First-principles data

| compound | space group | case | method | remark | result |
|---|---|---|---|---|---|
| kiddcreekite Cu6SnWS8 | - | electron carriers | r2SCAN + SOC | The undoped crystal's own electrons and holes change the coefficient by 10 μV/K or more up to 10¹⁸ per cm³ at 900 K, and the second set's often at heavier doping and lower temperature too. Those values hang on the gap, and on giving electrons and holes the same relaxation time. r2SCAN usually makes a gap too narrow. HSE06 gives these bands a gap of 1.60 eV | thermoelectric power (TEP) at 900 K with doping of 1e+18 per cubic centimetre -300 uV/K; thermoelectric power (TEP) at 900 K with doping of 1e+19 per cubic centimetre -314 uV/K; thermoelectric power (TEP) at 900 K with doping of 1e+20 per cubic centimetre -168 uV/K; thermoelectric power (TEP) at 900 K with doping of 1e+21 per cubic centimetre -88 uV/K |
| C9H25NOPbSi2 | P-1 | - | r2SCAN+rVV10 | - | hole effective mass m_h* at 11° to the [1−1−1] axis 14 m_e; hole eff. mass (29° from a) 30 m_e |
| BaSrCa2Cu | P4/mmm | - | r2SCAN meta-GGA | - | 11 component of the elastic stiffness tensor in Voigt notation 36.6 GPa; 12 component of the elastic stiffness tensor in Voigt notation 9.2 GPa; 13 component of the elastic stiffness tensor in Voigt notation 9.3 GPa; 33 component of the elastic stiffness tensor in Voigt notation 36.9 GPa; 44 component of the elastic stiffness tensor in Voigt notation 10.3 GPa; 66 component of the elastic stiffness tensor in Voigt notation 11.8 GPa |
| calcium gallium sulfide (CaGa2S4) | Cccm | T/K = 300 | r2SCAN meta-GGA | - | phonon frequency at which cumulative κ_lat reaches 50% of the total 59 cm^-1; phonon frequency at which cumulative κ_lat reaches 90% of the total 161 cm^-1 |
| RaSr3Co4O12 | P1 | - | HSE06 hybrid DFT | - | computed energy band gap 2.77 eV |
| Pt2CuGa3 | R-3c | - | r2SCAN meta-GGA | - | volume per atom 16.5 Å3/atom |
| NbFe4Cu | F-43m | - | r2SCAN meta-GGA | - | incompressibility 120 GPa |
| In2Se3-oct on WS2 | - | - | r2SCAN+rVV10 with HSE06 band edges | this method failed a lab check: barrier for holes | valence band offset (WS2 relative to In2Se3-oct) 0.915 eV |
| SrCaSn3 | Cmcm | - | r2SCAN meta-GGA | - | unscreened plasma energy of the conduction electrons 3.05 eV; unscreened plasma energy (minimum over polarisation directions) 1.96 eV; energy of the lowest plasmon mode 11.76 eV; Q_LSP (−ε′/ε″) at 633 nm 0.11; solar absorptance of an opaque sample 51 %; T_lum (film thickness 10 nm) 33 % |
| La4CuO7 | C2/m | - | r2SCAN meta-GGA | - | hull distance 0.0 meV/atom; cohesive energy of the solid 6.51 eV per atom; ρ 6.67 g/cm3 |
| MgLaCoAl2 | P4/mmm | Cu substituting for Co, 1 in 8 | r2SCAN meta-GGA | - | density of states within about 0.4 eV of the Fermi energy 0.403 states/eV per atom |
| FeNiAl2 (110) surface | P4/mmm | 2 Al termination above FeNi and, on the other side, FeNi termination above 2 Al | r2SCAN meta-GGA | - | mean surface excess energy per unit area 2.53 J/m^2; average tensile surface stress (τ_11 + τ_22)/2 2.0 N/m |
| D022 VPt3 | I4/mmm | -0.75% [110] uniaxial strain | MEAM (force field) | - | lowest Γ-point phonon frequency excluding acoustic modes (imaginary reported as negative) 126.6 cm^-1 |
| Sc2GaSb | Cmcm | -2.4% [001] uniaxial strain | HSEsol | - | volume per atom 21.9 Å3/atom |
| SrAgO2 | P4/mmm | +0.8% uniaxial strain along [001] | SevenNet-l3i5 (machine-learned potential) | - | volume per atom 15.6 Å3/atom |
| Mg2Sn3O8 | P6_3mc | - | HSE06 hybrid DFT | - | net magnetic moment μ 0.00 μB/atom |